Formula & Space group & System & Functional & Remark & Result \\
\hline
Au3Zn & Immm & on the lattice of Au3Al & optB86b-vdW & - & density of states within about 0.2 eV of the Fermi level 0.264 states/eV per atom; mean Fermi velocity 10.86 10⁵ m/s \\
ordered In$_{0.5}$Al$_{0.5}$P$_{0.5}$Sb$_{0.5}$ & P222$_1$ & - & r2SCAN & - & longitudinal speed of sound in a polycrystal 4.839 km/s; transverse speed of sound in a polycrystal 2.701 km/s; elastic Debye temperature 297.4 K \\
PtPoBr$_2$ & P2$_1$/m & - & r²SCAN+rVV10 & - & energy above hull 0.0 meV/atom; cohesive energy 3.30 eV/atom; density 8.73 g/cm³; formation energy with spin-orbit coupling -0.332 eV/atom \\
Ag$_2$InBSe$_4$ & I-4 & - & r2SCAN & - & mean phonon frequency (Ag) 71 cm-1; mean phonon frequency (In) 121 cm-1; mean phonon frequency (B) 511 cm-1; mean phonon frequency (Se) 159 cm-1 \\
KCaCo2Cl8 & P-1 & - & r²SCAN+U+rVV10 & - & quadrupole coupling size (Ca) 0.630 MHz; highest NQR line (Ca) 0.126 MHz; field gradient Vzz (Co) -5.90 ×10²¹ V/m²; field gradient's asymmetry (Co) 0.08; quadrupole coupling size (Co) 59.9 MHz; highest NQR line (Co) 12.8 MHz \\
Si$_{0.65}$P$_{0.15}$Ca$_{0.1}$Y$_{0.1}$O$_{1.925}$ glass & - & - & r²SCAN+rVV10 & a learned potential made the glass & mean Born charge (Ca) 2.39 e; mean Born charge (O) -1.68 e; mean Born charge (P) 3.46 e; mean Born charge (Si) 3.24 e; mean Born charge (Y) 3.56 e \\
Eu2Mg3H10 & C2/m & - & r2SCAN & - & net magnetic moment 0.93 μB per atom \\
Tb$_3$SiBr$_3$ & I4$_1$32 & - & r²SCAN+rVV10 & - & mean Bader basin volume (Tb) 18.5 Å³; mean Bader basin volume (Si) 31.2 Å³; mean Bader basin volume (Br) 34.3 Å³ \\